Computed values

Compound  Symmetry  System  Theory  Result
BLaO5Si  P31  B-on-Si antisite (BSi)  r²SCAN with HSE06 band edges  unpaired electrons (charge +1) 0.00; unpaired electrons (charge 0) 1; unpaired electrons (charge -1) 0.00
BaGa2Se4  Cccm  F on the Se site (FSe), site 8l at 0.24 0.91 0  r²SCAN+rVV10 with HSE06 band edges  unpaired electrons (charge +1) 0.00; unpaired electrons (charge 0) 1; unpaired electrons (charge -1) 0.00
delafossite silver indium oxide  -  Mg on the In site (MgIn)  r²SCAN with HSE06 band edges  unpaired electrons (charge 0) 1; unpaired electrons (charge -1) 0.00